Within DFT (PBEsol), SnSi3Ge6 [Cm, #8] ([010]–[100] shear strain: +1.12%) is found to have a min. optical phonon freq. at Γ (imag. as negative) of 62.20 cm⁻¹.
Within r²SCAN+D3(BJ), V3S2 [I4/mmm, #139] (P = 3 GPa) is found to have a min. optical phonon freq. at Γ (imag. as negative) of 97.59 cm⁻¹.
Within PET-OMat-S (machine-learned potential), Nb4VCN4 [P-6m2, #187] is found to have a min. optical phonon freq. at Γ (imag. as negative) of 100.6 cm⁻¹.
Within r2SCAN meta-GGA, Ge3SnSeTe3 [P4/mmm, #123] is found to have a min. optical phonon freq. at Γ (imag. as negative) of -125.1 cm⁻¹.
Within r2SCAN meta-GGA, Ag3SO4F [P-43m, #215] is found to have a min. optical phonon freq. at Γ (imag. as negative) of 28.65 cm⁻¹.
ScBr3 [Pm-3m, #221] was studied in DFT (PBEsol), where its min. optical phonon freq. at Γ (imag. as negative) equals 44.36 cm⁻¹, its ε∞ (isotropic average) equals 4.463, its mean long-wavelength refractive index equals 2.112 and its linear birefringence (e-ray index minus o-ray index) equals 0.000.
KRb3Pt2H4 [P-4m2, #115] (under uniaxial strain of -2.4% in the [100] direction, other dimensions fixed) was studied in DFT (PBEsol), where its min. optical phonon freq. at Γ (imag. as negative) equals 32.03 cm⁻¹, its ε∞ (isotropic average) equals 3.519 and its mean long-wavelength refractive index equals 1.876.
LuSbO4 [I4_1/a, #88] was studied in DFT (PBEsol), where its min. optical phonon freq. at Γ (imag. as negative) equals 40.04 cm⁻¹, its ε∞ (isotropic average) equals 4.818, its mean long-wavelength refractive index equals 2.195 and its linear birefringence (e-ray index minus o-ray index) equals -0.055.
HfPt2Se4Te2 [P-3m1, #164] was studied in rVV10, where its min. optical phonon freq. at Γ (imag. as negative) equals 20.77 cm⁻¹.
Within r2SCAN meta-GGA, AgGaSe2O8 [C2/m, #12] ((001)-plane biaxial strain: -3%, cell clamped out of plane) is found to have a min. optical phonon freq. at Γ (imag. as negative) of 47.74 cm⁻¹, an ε∞ (isotropic average) of 3.367 and a mean long-wavelength refractive index of 1.835.
MgZrSe2 [P6_3/mmc, #194] was studied in SevenNet-l3i5 (machine-learned potential), where its min. optical phonon freq. at Γ (imag. as negative) equals 50.16 cm⁻¹.
TiCu2Pt2 [I4/mmm, #139] was studied in HSE06 hybrid DFT, where its min. optical phonon freq. at Γ (imag. as negative) equals 102.2 cm⁻¹.
Fe2Co [I4/mmm, #139] (P = 16 GPa) was studied in r2SCAN meta-GGA, where its min. optical phonon freq. at Γ (imag. as negative) equals 275.4 cm⁻¹.
Within MACE-MPA-0 (machine-learned potential), AgIn3As2S2 [P-4m2, #115] (P = 3 GPa) is found to have a min. optical phonon freq. at Γ (imag. as negative) of 38.85 cm⁻¹.
Mg2ScSn [P4/mmm, #123] was studied in HISS, where its min. optical phonon freq. at Γ (imag. as negative) equals 147.3 cm⁻¹.
Ca4PtPd [C2/m, #12] was studied in r2SCAN meta-GGA, where its min. optical phonon freq. at Γ (imag. as negative) equals 29.33 cm⁻¹.